DFT results

Q: What does r2SCAN+rVV10 give for SeS2 in C2?
A: The shear modulus is 9 GPa and the Young's modulus of elasticity is 23 GPa.

Task: estimate the DFT-HSE06 result for Hf1 N4 Ti1 W2 in Pmm2.
Answer: net spin moment 0.04 μB per atom

Q: What does DFT-HSE06 give for Po3TeO8 in Ia-3?
A: The net spin moment is 0.00 μB per atom.

Q: What does DFT-r2SCAN give for BaCa3Si10O6N12 in P1?
A: The bulk modulus B is 145 GPa.

Q: What does DFT-r2SCAN give for Al1 Rh6 Ti1 in P4/mmm (remark: metallic, and in good metals electrons carry most of the heat)?
A: The ratio of bulk to shear moduli (K/G) is 2.14, the compressional wave velocity is 6.21 km/s, the transverse sound velocity is 3.33 km/s, the average sound velocity is 3.72 km/s, the Debye temperature θ_D is 461 K and the lower limit of lattice thermal conductivity is 1.2 W/mK.

Task: estimate the r2SCAN+rVV10 shifted to the HSE06 gap result for Cl6 Hg3 S2 Zr1 in P2_1/c.
Answer: E_onset (direct absorption, α = 1/μm) 4.16 eV, calculated onset energy in excess of the band gap E_g 0.24 eV, E_onset (direct absorption, α = 10/μm) 4.47 eV, α_dir(589 nm) 0.00 per μm and limiting efficiency of a 0.5-micrometre-thick solar cell based on the direct absorption spectrum 0.0 %

Q: What does HSE06 + SOC give for Ba3 O1 Sb2 in Pbam?
A: The S_undoped(600 K) is -199 uV/K and the S_undoped(900 K) is -132 uV/K.

Task: estimate the r2SCAN + SOC result for electrons in C4H12CaO10 in P-1 (remark: The electrons are so heavy that they may hop rather than move in bands, which the calculation assumes).
Answer: maximum PF/τ at 300 K 5.3 ×10¹⁰ W/(m K² s), maximum PF/τ at 600 K 7.6 ×10¹⁰ W/(m K² s) and maximum PF/τ at 900 K 7.5 ×10¹⁰ W/(m K² s)

Task: estimate the DFT-r2SCAN result for Sc1 Ta5 in Cmmm (at p = 1 GPa).
Answer: mean density of states in a window of roughly ±0.2 eV centred on E_F 1.264 states/eV per atom and enthalpy relative to the Cm phase -77.79 meV atom⁻¹

Q: What does r2SCAN + SOC give for Fe2 Si3 in Pbcn?
A: The band gap E_g including spin-orbit coupling (r2SCAN) is 0.63 eV.

Q: What does HSE06 + SOC give for n-type carriers in In1 O3 Sc1 in R-3?
A: The maximum PF/τ at 300 K is 2.7 ×10¹⁰ W/(m K² s), the maximum PF/τ at 600 K is 7.4 ×10¹⁰ W/(m K² s) and the maximum PF/τ at 900 K is 13 ×10¹⁰ W/(m K² s).

Task: estimate the r2SCAN+rVV10 result for Li2O in Fm-3m.
Answer: ρ 2.08 g/cm3, energy relative to competing phases -737 meV atom⁻¹ and cohesive energy of the solid 4.03 eV per atom
Experiment gives it a density of 2.013 g/cm³ (CaF2 type) and a cohesive energy of 4.033 eV per atom.

Q: What does DFT-r2SCAN give for Ba1 Ca2 Ni1 Sr1 in P4/mmm?
A: The cell volume per atom is 40.1 Å3/atom.

Task: estimate the r2SCAN+U result for O6 Sb1 V2 in P4_2nm.
Answer: enthalpy of formation -2.22 eV per atom

Task: estimate the r2SCAN+U+rVV10 result for Br2 Cl4 K2 W1 in I4/m.
Answer: average tungsten spin moment with its induced spin polarisation included 2 Bohr magnetons

Q: What does DFT-r2SCAN give for Ti2GaSi3 in Amm2?
A: The second-order elastic constant C11 is 295 GPa, the second-order elastic constant C12 is 112 GPa, the second-order elastic constant C13 is 51.9 GPa, the second-order elastic constant C22 is 257 GPa, the second-order elastic constant C23 is 63.6 GPa and the second-order elastic constant C33 is 218 GPa.

Task: estimate the r2SCAN+rVV10 and r2SCAN result for In7 Te10 in R32 (remark: signs depend on the cell's orientation).
Answer: d11 3.0 pC/N and d14 -2.3 pC/N

Task: estimate the DFT-r2SCAN result for La7Ru2Ag2 in Cmmm.
Answer: La 5d contribution to N(E_F) in states per eV per La atom 1.07, La 4f contribution to N(E_F) in states per eV per La atom 0.096, Ru 4d contribution to N(E_F) in states per eV per Ru atom 0.28 and Ag 4d contribution to N(E_F) in states per eV per Ag atom 0.060

Task: estimate the DFT-r2SCAN result for C1 Ga1 Ti3 in Pm-3m.
Answer: ν_H 0.236, isotropic aggregate V_P 7.614 km/s, transverse elastic wave velocity in the polycrystal 4.474 km/s and θ_D from elastic constants 608.9 K

Q: What does r2SCAN+rVV10 give for C4H12N6O3 in P-1?
A: The second-order elastic constant C45 is 1.3 GPa, the second-order elastic constant C46 is 0.7 GPa and the second-order elastic constant C56 is 1.8 GPa.

Task: estimate the DFT-r2SCAN result for Hf3 Pd2 Zr1 in P4mm.
Answer: NN Hf–Pd separation 2.86 Å and NN Zr–Pd separation 2.93 Å

Q: What does MACE-MPA-0 (machine-learned potential) give for Cd1 O6 Pt1 Sn2 in Cmmm (uniaxial [001] strain of +0.75%)?
A: The cell volume per atom is 13.1 Å3/atom.

Q: What does DFT-PBEsol give for Co4 Ga3 Mg1 in R-3m?
A: The enthalpy of formation is -0.25 eV per atom.

Task: estimate the r2SCAN+rVV10 result for Cs2 P3 in Fddd.
Answer: energy separation between the two highest valence bands 0.00 eV

Q: What does r2SCAN+rVV10 give for Ba2 In1 S5 Sc1 in Cmc2_1 (absolute temperature 300 K)?
A: The median mean free path of heat-carrying phonons is 33 nm, the median v_g (heat carriers) is 2.2 km/s and the median relaxation time of heat-carrying phonons is 12 ps.

Q: What does DFT-r2SCAN give for Ir1 Rh1 Zr2 in Pm?
A: The second-order elastic constant C44 is 60.8 GPa, the second-order elastic constant C55 is 8.5 GPa, the second-order elastic constant C66 is 80.7 GPa, the second-order elastic constant C15 is 18.8 GPa, the second-order elastic constant C25 is -5.1 GPa and the second-order elastic constant C35 is 2.1 GPa.

Task: estimate the DFT-r2SCAN result for Al2 O9 Sr3 Zr1 in P-3m1.
Answer: shear modulus 84.4 GPa, Young's modulus of elasticity 216 GPa, Poisson's ratio σ 0.28, ρ 5.09 g/cm3, bulk modulus 161 GPa and universal elastic anisotropy index 0.03

Task: estimate the DFT-HSE06 result for the (100) surface of BaMnBiF in P4/nmm (ending in BaMnBiF over BaMnBiF, from the bulk band edges).
Answer: E_vac − E_CBM 2.26 eV

Q: What does DFT-r2SCAN give for NbP2S8 in P-4n2?
A: The largest ω_LO among the polar modes is 655 cm⁻¹.

Task: estimate the DFT-PBEsol result for Cu1 Ga1 Mg2 Te4 in I-42m.
Answer: θ_D from elastic constants 198.1 K

Q: What does DFT-r2SCAN give for Cu4 Pt7 Rh1 in P-3m1?
A: The average Bader charge of Rh is 0.15 e, the average Bader charge of Pt is -0.22 e and the average Bader charge of Cu is 0.35 e.

Task: estimate the DFT-r2SCAN result for Pd5Ag2Cu2Sn3 in Imm2 (-2.4% uniaxial strain along [001]).
Answer: cell length a 4.015 Å, length of lattice vector b 12.13 Å, lattice constant c 8.005 Å, ρ 10.49 g/cm3, mean nearest-neighbour (NN) spacing 2.734 Å and shortest Ag nearest-neighbour distance 2.750 Å